DFT-r2SCAN run on intermetallic Rh2AuGa2 in P4/mbm, tetragonal finished: elastic stiffness C11 = 228 GPa, elastic stiffness C12 = 175 GPa, elastic stiffness C13 = 138 GPa, elastic stiffness C33 = 280 GPa, elastic stiffness C44 = 63.3 GPa, elastic stiffness C66 = 32.4 GPa
r2SCAN+rVV10 run on C4H2Cl2N2S in P2_1/c, monoclinic finished: calculated direct gap Eg^dir = 2.71 eV
DFT-r2SCAN run on scandium silicide (ScSi) in Cmcm, orthorhombic finished: average Bader volume per Sc atom = 11.9 Å^3, average Bader volume per Si atom = 24.4 Å^3
DFT-r2SCAN run on intermetallic Ta4Ir in I4/m, tetragonal finished: mean Bader charge on tantalum atoms = 0.44 e, mean Bader charge on iridium atoms = -1.75 e
r2SCAN with HSE06 band edges run on Ba2O9P2Te in P-1, triclinic, Cl_O defect, site 2i at 0.04 0.71 0.35, in the growth that favours it most (remark: further charges may be stable) finished: defect formation enthalpy with the Fermi energy at midgap = 2.03 eV
DFT-r2SCAN run on BaO7Si2Zr in P2_1/c, monoclinic finished: rms displacement u_rms of Ba along [100] at T = 298 K = 0.087 angstrom, rms displacement of Ba along the b axis at 298 K = 0.092 angstrom, rms displacement of Ba along c at 298 K = 0.087 angstrom, rms displacement u_rms of Zr along [100] at T = 298 K = 0.063 angstrom, rms displacement of Zr along the b axis at 298 K = 0.063 angstrom, rms displacement of Zr along c at 298 K = 0.064 angstrom
DFT-r2SCAN run on intermetallic SrCu4Sn2 in I4/mcm, tetragonal finished: resistivity–mean free path product along the worst axis = 18.1 ×10⁻¹⁶ Ω m²
DFT-HSE06 run on Ca4N2S in Cmcm finished: calculated direct gap Eg^dir = 2.07 eV
DFT-r2SCAN run on rubidium potassium silver phosphide (RbKAgP) in P2_1/m, monoclinic, Rb_Ag (q = 0) defect, 32-atom cell, from the pure elements finished: ΔEf = 1.73 eV
DFT-r2SCAN run on ZrTaGa in Ima2 finished: resistivity–mean free path product along the worst axis = 30.0 ×10⁻¹⁶ Ω m²
r2SCAN+rVV10 run on potassium palladium uranium selenide (K2Pd2USe4) in C2/m, monoclinic, at 300 K finished: Λ_median of heat-carrying phonons = 24 nm, median heat-carrier speed = 1.7 km s⁻¹, median phonon lifetime (heat-carrying modes) = 13 ps
r2SCAN+rVV10 with HSE06 band edges run on C2/c YNbO4(22-1) on P63/mmc GaSe(0001) finished: valence band lineup (YNbO4 measured from GaSe) = -2.60 eV, conduction band lineup (YNbO4 measured from GaSe) = 0.785 eV
DFT-r2SCAN run on barium aluminum silicide (BaAl2Si2) in Cmcm, orthorhombic finished: temperature coefficient of resistance (TCR) at 300 K = 0.36 % per K, electrical resistivity at 77 K = 11 uOhm cm, 8 nm wire resistivity at 300 K along the best of three axes = 110 uOhm cm, current-weighted MFP at 300 K = 13 nm, Drude lifetime τD at T = 300 K = 16 fs, electronic heat conductivity λe at 300 K by the Wiedemann–Franz–Lorenz law = 12 W/(m K)
HSE06+SOC run on barium platinum sulfide (BaPtS2) in Cmcm, orthorhombic, hole carriers finished: (S²σ/τ)_max at T = 300 K = 22 ×10¹⁰ W/(m K² s), (S²σ/τ)_max at T = 600 K = 39 ×10¹⁰ W/(m K² s), (S²σ/τ)_max at T = 900 K = 49 ×10¹⁰ W/(m K² s)
DFT-r2SCAN run on NSi3Ti5 in P6_3/mcm, hexagonal finished: L* = 76, CIE 1976 a* coordinate = 1, b* = 1, C* (CIELAB color) = 1
DFT-r2SCAN run on La2CuGaS5 in Cmc21 finished: average Bader volume per La atom = 20.4 Å^3, average Bader volume per Cu atom = 13.8 Å^3, average Bader volume per Ga atom = 12.2 Å^3, average Bader volume per S atom = 25.8 Å^3
DFT-r2SCAN run on Ge2O3F2 in P-1 finished: energy separation between the two highest valence bands = 0.60 eV
DFT-r2SCAN run on intermetallic SrMgAgZn in R3m, rhombohedral finished: volume = 26.0 Å^3/atom
DFT-r2SCAN run on niobium iridium gallium antimonide (Nb2Ir2GaSb) in I-42d, tetragonal finished: hole Fröhlich coupling constant = 0.237, polaronic binding energy of a hole = 7.3 meV, m* (hole polaron) = 0.46 m0, mean LO phonon frequency ωLO = 31 meV
r2SCAN+rVV10 with HSE06 band edges run on Th3N4(0001) deposited on MoSe2(0001) finished: valence band lineup (Th3N4 measured from MoSe2) = 0.448 eV, conduction band lineup (Th3N4 measured from MoSe2) = 1.28 eV
DFT-r2SCAN run on rubidium silver calcium fluoride (RbAg3Ca4F12) in Im-3, cubic finished: mean Bader charge on rubidium atoms = 0.90 e, mean Bader charge on silver atoms = 0.76 e, mean Bader charge on calcium atoms = 1.67 e, mean Bader charge on fluorine atoms = -0.82 e
DFT-r2SCAN run on lanthanum rhodium gallium germanide (La3RhGa3Ge2) in P-62m, hexagonal finished: Vzz at the Ga nucleus = -9.46 ×10²¹ V/m², EFG asymmetry parameter η at the Ga site = 0.09, Ga NQCC (absolute value) = 39.1 MHz, highest Ga NQR frequency = 19.6 MHz, Vzz at the Ge nucleus = -14.6 ×10²¹ V/m², EFG asymmetry parameter η at the Ge site = 0.00
DFT-r2SCAN run on scandium hafnium nitride (Sc2Hf3N4) in R-3m, rhombohedral (remark: the magnetic order is undecided) finished: magnetic moment per atom = 0.00 μB/atom
DFT-r2SCAN run on strontium sulfide (Sr4S3) in R-3m, rhombohedral finished: density ρ = 3.35 g/cm3, decomposition energy (negative if stable) = 42 meV per atom, cohesive energy of the solid = 4.36 eV/atom, density of states at the Fermi level = 0.24 per eV per atom